formula  space group  theory  mean Bader charge (Li) [e]  mean Bader charge (Lu) [e]  mean Bader charge (Pt) [e]  mean Bader charge (Pb) [e]
LiLuPtPb  F-43m  r²SCAN  0.85  1.55  -1.87  -0.53